First-principles data

| Crystal | Space group | System | Method | WF [eV] |
|---|---|---|---|---|
| BaSrRhO3(100) slab | C2/m | 13.0 Å thick | r2SCAN | 2.19 |
| MoCr3(010) slab | Cmcm | spin polarisation off | LDA | 4.95 |
| Ba2YS3(11-20) slab | P-3m1 | 12.5 Å thick | r2SCAN | 1.78 |
| PdAu2 | R-3m | (10-11) surface, 6.1 Å film | SG4 | 4.99 |
| Mn2Ir(001) slab | Cmcm | - | r2SCAN | 4.30 |
| HfPdSi | P-62m | (10-10) surface, 13.2 Å film | HISS | 4.27 |
| Co8Ge(301) slab | I4/mmm | Co8Ge termination above Co8Ge | r2SCAN | 4.92 |
| Fe4Co | Fmmm | (010) surface, 4.0 Å film | PBEsol | 4.91 |
| TaRu3(110) slab | Pm-3m | 2 Ru termination above TaRu | r2SCAN | 4.33 |
| ZrW2(111) slab | Fd-3m | W termination above Zr | r2SCAN | 3.22 |
| Sc2WB6(01-12) slab | R-3m | - | r2SCAN | 3.95 |
| ErPdTl(11-20) slab | P-62m | Er termination above 3 Pd | r2SCAN | 3.76 |